Simulation summary

With r2SCAN, we obtain for 119Sn Mössbauer spectroscopy of Sn2MgCe (space group I-42m) a mean isomer shift against CaSnO3 or SnO2 of 2.08 mm/s. Calculations on NbFeNiIr (space group Pmmm) with r2SCAN yield a formation energy of -0.3 eV per atom. With r2SCAN+rVV10, we obtain for C12H10Cl2HgN2 (space group P-1) a hole mass (at 6° from [011]) of 1.2 m_e and a hole mass (at 8° from the normal to the bc plane) of 11 m_e. Calculations on BaCoNb2O8 (space group P-1) (at 600 K) with r2SCAN+U yield a median speed (heat carriers along the best direction) of 1.8 km/s and a median lifetime (heat carriers along the best direction) of 0.51 ps. Calculations on Co3La2 (space group Cmce) with r2SCAN yield an elastic constant (C44) of 17.9 GPa, an elastic constant (C55) of 27.9 GPa and an elastic constant (C66) of 1.9 GPa. Calculations on RhMgLa (space group Pnma) with r2SCAN yield a field gradient Vzz (La) of -3.72 ×10²¹ V/m², a field gradient's asymmetry (La) of 0.65, a quadrupole coupling size (La) of 18.5 MHz, a highest NQR line (La) of 3.80 MHz, a field gradient Vzz (Mg) of -0.39 ×10²¹ V/m² and a field gradient's asymmetry (Mg) of 0.51. Calculations on Mn3(P2O7)2 (space group P1) with r2SCAN+U shifted to the HSE06 gap yield a refractive index at long wavelengths of 1.85, an electronic permittivity of 3.41, a refractive index at 589 nm of 1.78, a birefringence at long wavelengths of 0.448, a birefringence at 589 nm of 0.711 and an onset of direct absorption at 1 per μm of 1.47 eV. With SevenNet-l3i5 (machine-learned potential), we obtain for AuRhTa12Sb2 (space group Pmm2) (+0.8% biaxial strain parallel to (001)) an energy relative to the unstrained cell of 2.295 meV/atom and a mean in-plane stress, positive in tension of 2.525 GPa. Calculations on Cd2SrK2Se4 (space group C2/m) with HSE06 yield a computed band gap of 2.1 eV. With SCAN, we obtain for calcium metagermanate perovskite (space group Pnma) an elastic constant C33 of 342 GPa, an elastic constant C44 of 131 GPa and an elastic constant C66 of 147 GPa. With r2SCAN, we obtain for Al2AuPd9 (space group P4/mmm) a bulk modulus of 180 GPa. With r2SCAN with HSE06 band edges, we obtain for an Al-site vacancy (V(Al)) in rhombohedral aluminium carbide (multiplicity 6, Wyckoff letter c, fractional position 0, 0, 0.29) a transition level above valence band (-2/-3) of 1.67 eV and a transition level below conduction band (-2/-3) of 0.49 eV. Calculations on Co2FeO4 (space group Imma) (start: r²SCAN) with G₀W₀@r2SCAN yield a splitting of the conduction edge between the spins by G0W0 from r2SCAN of 0.16 eV and a splitting of the valence edge between the spins by G0W0 from r2SCAN of 0.72 eV. With r2SCAN, we obtain for PdY6Se5 (space group C2/m) a states at the Fermi level of 0.30 per eV per atom. Calculations on Co3Cu3Se8 (space group R-3m) with r2SCAN yield a mean Bader charge (Cu) of 0.48 e, a mean Bader charge (Co) of 0.60 e and a mean Bader charge (Se) of -0.40 e. With r2SCAN, we obtain for the (01-12) face of Al3Gd (space group R-3m) (outermost layer Al, subsurface Gd) a work function of 3.8 eV.